r2SCAN+rVV10 run on I6Na2RbY [R3, no. 146] finished: total magnetic moment = 0.00 μB/formula unit